Computed values

Within DFT-PBE, LaLi2Sn in Fm-3m, No. 225 is found to have a calculated density of 5.18 g/cm^3, a formation energy ΔE_cp relative to the most competing phases of 17 meV per atom, an atomization energy per atom of 3.15 eV/atom and a density of states at the Fermi level of 0.37 per eV per atom.
In4O9Sc2 in P-3c1, No. 165 was studied in DFT-r2SCAN, where its calculated density equals 6.18 g/cm^3, its formation energy ΔE_cp relative to the most competing phases equals 41 meV per atom and its atomization energy per atom equals 5.36 eV/atom.
Bi5Br9F6 in P3 was studied in DFT-PBE, where its calculated density equals 5.58 g/cm^3, its formation energy ΔE_cp relative to the most competing phases equals 55 meV per atom and its atomization energy per atom equals 2.98 eV/atom.
Within r2SCAN+rVV10, cesium metaphosphate in P21/c, No. 14 is found to have a calculated density of 3.68 g/cm^3 and an atomization energy per atom of 5.05 eV/atom.
Within DFT-PBEsol, AlB2-type TaB2 in P6/mmm is found to have a calculated density of 12.42 g/cm^3 and a density of states at the Fermi level of 0.32 per eV per atom. In the lab, TaB2 (P6/mmm) shows a density of 12.6 g/cm³ (AlB2 type, X-ray density).
Ba2InTe5Y in Cmc21, No. 36 was studied in r2SCAN+rVV10, where its calculated density equals 5.69 g/cm^3, its formation energy ΔE_cp relative to the most competing phases equals -10 meV per atom and its atomization energy per atom equals 4.23 eV/atom.
tin antimonide in P-3m1, No. 164 was studied in r2SCAN+rVV10, where its calculated density equals 6.92 g/cm^3, its formation energy ΔE_cp relative to the most competing phases equals 15 meV per atom, its atomization energy per atom equals 3.13 eV/atom and its density of states at the Fermi level equals 0.38 per eV per atom. Measurements on SnSb (B1, Fm-3m) find a density of 6.94 g/cm³.
Within rev-vdW-DF2, mercuric chloride in P-3m1, No. 164 is found to have a calculated density of 5.83 g/cm^3 and a formation energy ΔE_cp relative to the most competing phases of 36 meV per atom. In experiments on HgCl2 (orthorhombic, Pnma), the density is 5.6 g/cm³ (298 K).